When monoclinic Ba3Al2As4 (C2/c) is calculated with r2SCAN+rVV10, the C44 is 19.5 GPa, the C55 is 15.9 GPa, the C66 is 26.6 GPa, the C15 is -12.3 GPa, the C25 is -2.3 GPa and the C35 is 11.9 GPa. When Al diffusing interstitially in cubic ordered In0.875Al0.125P (F-43m) (ion charge: 3, path: the easiest) is calculated with HSE06 on a learned potential's paths, the Em is 1.53 eV. When Sc6BiSb2Te3 (C2/m) is calculated with r2SCAN+rVV10, the Sc–Sb nearest-neighbor distance is 2.88 Å, the Sc–Bi nearest-neighbor distance is 2.94 Å and the Sc–Te nearest-neighbor distance is 2.94 Å. When tetragonal Ta2Ni9Ge (P4/mmm) is calculated with r²SCAN, the 5d-projected electron count per Ta site in the occupied bands is 4.1, the normalized first moment of the occupied Ta 5d projected density of states about EF is -4.16 eV, the 3d-projected electron count per Ni site in the occupied bands is 8.8, the normalized first moment of the occupied Ni 3d projected density of states about EF is -2.73 eV, the 4s-projected electron count per Ge site in the occupied bands is 1.5 and the normalized first moment of the occupied Ge 4s projected density of states about EF is -10.10 eV. When Sc2Ti2O7 (C2/m) (at 300 K) is calculated with r²SCAN, the median phonon mean free path for heat conduction is 44 nm, the median group velocity vg of the heat carriers is 3.7 km/s and the τ_median of heat-conducting phonons is 10 ps. We ran r2SCAN+U on a neutral Fe vacancy (V_Fe) in monoclinic FeSbO2F2 (C2/c) (iron chemical potential at its upper limit) and found that its defect formation energy is 6.21 eV. We ran r²SCAN on Y3Si2O6Cl5 (C2/m) and found that its electron DOS effective mass is 3.2 m0, its CB effective density of states at 300 K is 1.5e+20 cm^-3, its ΔE to next CB is 0.19 eV, its mh* is 5.1 m0, its m*_DOS,h is 5.4 m0 and its valence band effective density of states Nv at 300 K is 3.2e+20 cm^-3. We ran r²SCAN on triclinic ErCuW2O8 (P-1) and found that its C45 is -14.7 GPa, its C46 is 0.0 GPa and its C56 is 9.8 GPa.